Computed values

Calculations on LiSr₃IrO₆ in C2/c with r²SCAN yield a C_v(50 K) of 40 J/(mol K), a C_v(100 K) of 109 J/(mol K), a C_v(200 K) of 190 J/(mol K), a C_v(298 K) of 227 J/(mol K), a C_v(600 K) of 261 J/(mol K) and a C_v(1000 K) of 270 J/(mol K).
With r2SCAN+rVV10, we obtain for Cs₂GeSe₄ in C2/m a C_v(50 K) of 95.9 J/(mol K), a C_v(100 K) of 135.1 J/(mol K), a C_v(200 K) of 161.0 J/(mol K), a C_v(298 K) of 168.0 J/(mol K), a C_v(600 K) of 172.9 J/(mol K) and a C_v(1000 K) of 174.3 J/(mol K).
Calculations on Sr2Ca2Bi2O in I4/mmm with r2SCAN+rVV10 yield a C_v(50 K) of 70.7 J/(mol K), a C_v(100 K) of 123.2 J/(mol K), a C_v(200 K) of 156.8 J/(mol K), a C_v(298 K) of 165.9 J/(mol K), a C_v(600 K) of 172.2 J/(mol K) and a C_v(1000 K) of 173.6 J/(mol K).
With r2SCAN+rVV10, we obtain for Ba₃GaS₄Br in Pnma a C_v(50 K) of 91.8 J/(mol K), a C_v(100 K) of 155.7 J/(mol K), a C_v(200 K) of 198.0 J/(mol K), a C_v(298 K) of 211.5 J/(mol K), a C_v(600 K) of 221.4 J/(mol K) and a C_v(1000 K) of 223.2 J/(mol K).